Calculated properties

[DFT-r2SCAN] Gd2W2O9 (Cmcm): electron effective mass = 1.40 mₑ
[rVV10] C22H12S2 (P21), P = 2 GPa: harmonic average of the effective mass of holes over crystal directions = 1.907 mₑ
[DFT-r2SCAN] YIr6Ge3Si (P-6m2): 4p orbital population per Ge atom (occupied states) = 2.8, DOS-weighted average of E − EF over occupied Ge 4p states = -4.67 eV, 3p orbital population per Si atom (occupied states) = 2.8, DOS-weighted average of E − EF over occupied Si 3p states = -5.67 eV
[DFT-r2SCAN] Fe4Ni5Pt4 (I4/m): Fe-3d N(EF) per eV per Fe atom = 0.43, Ni-3d N(EF) per eV per Ni atom = 0.45, Pt-5d N(EF) per eV per Pt atom = 0.26
[PET-MAD-S 1.6 (machine-learned potential)] ScLiS2 (P3m1) (remark: without LO-TO splitting): top zone-centre optical mode = 409 cm^-1
[r²SCAN+U] HgNi2TeO6 (R3): ΔE_hull = 32 meV atom⁻¹, mass per unit volume = 7.79 g cm⁻³, E_form (SOC) = -1.066 eV atom⁻¹
[r²SCAN+rVV10] Ba6P2N (P21/c): bulk/shear modulus ratio = 1.79, vl = 3.09 km/s, transverse sound velocity = 1.75 km/s, mean sound velocity vm = 1.95 km/s, Debye temperature (ΘD) = 177 K, κL,min = 0.34 W/m-K
[DFT-HSE06] RbNaB2Cl8 (R-3m): theoretical energy gap = 6.95 eV
[r²SCAN+U] RbFe(SO4)2 (P-3): bulk modulus = 28 GPa
[r²SCAN+rVV10] Sr2InBiAs (P21/m): heat of formation = -0.96 eV atom⁻¹
[DFT-r2SCAN] Y2ScAg3 (P4/mmm): interband part of Im ε(ω) at a photon energy of 0.5 eV = 69, interband part of Im ε(ω) at a photon energy of 0.75 eV = 50, interband part of Im ε(ω) at a photon energy of 1 eV = 17, interband part of Im ε(ω) at a photon energy of 1.25 eV = 9.2, interband part of Im ε(ω) at a photon energy of 1.5 eV = 7.4, interband part of Im ε(ω) at a photon energy of 2 eV = 6.2
[DFT-r2SCAN] SrBiSeS (R3m): mass per unit volume = 5.961 g cm⁻³, ⟨dNN⟩ = 3.022 Å, lattice parameter a = 4.570 Å, c lattice constant = 18.84 Å, average of the 6 shortest interatomic distances from the Sr site = 3.131 Å
[r²SCAN+rVV10] KBePuSe3 (P21/m): net magnetic moment μ = 0.83 μB/atom
[DFT-r2SCAN] Cu7Au3Ga4 (C2/m): spectral width of the hyperbolic regime = 0.00 eV, average imaginary part of the interband relative permittivity (800–2500 nm) = 31
[PET-OMat-S (machine-learned potential)] AgCuCdSiSe4 (I-4): heat of formation = -0.37 eV atom⁻¹
[HSE06+SOC] SrCa2SbN (P4/mmm): intrinsic electrical conductivity divided by the relaxation time at 600 K = 0.00093 ×10¹⁸ per Ω m s, intrinsic electrical conductivity divided by the relaxation time at 900 K = 0.028 ×10¹⁸ per Ω m s
[r²SCAN+rVV10] GeSe2 (0001) surface (R-3m): surface ionisation energy = 5.88 eV
[r²SCAN+rVV10] RbAg2IBr6 (P1): ΔE_hull = 76 meV atom⁻¹, cohesive energy per atom = 2.30 eV atom⁻¹, mass per unit volume = 4.51 g cm⁻³, E_form (SOC) = -0.551 eV atom⁻¹
[DFT-r2SCAN] KAgInF6 (C2): heat of formation = -2.35 eV atom⁻¹
[DFT-r2SCAN] Ba2PdUO6 (C2/m): electron density-of-states effective mass = 40 mₑ, electron effective density of states (Nc) at 300 K = 6.3e+21 cm⁻³, CB1–CB2 separation = 0.03 eV, hole effective mass = 2.0 mₑ, mdh* = 3.7 mₑ, effective density of states for holes at T = 300 K = 1.8e+20 cm⁻³
[DFT-r2SCAN] Ag2CrSe2F (Pmmn): cell volume per atom = 18.4 Å3/atom
[r²SCAN+U] LiZnNiF6 (P42nm): ΔE_hull = 17 meV atom⁻¹, mass per unit volume = 4.32 g cm⁻³
[r²SCAN-L] V2Ir3 (Immm), P = 12 GPa: electronic density of states near the Fermi level (within about 0.2 eV) = 0.968 states/eV per atom
[DFT (LDA)] YNiIn (P63/mmc): electronic density of states near the Fermi level (within about 0.2 eV) = 0.685 states/eV per atom